crystal	theory	volume of the conventional unit cell [Å³]	number of atoms in the cell	volume per atom [Å³]
gallium arsenide	GFN1-xTB (tight binding)	192.6	8	24.08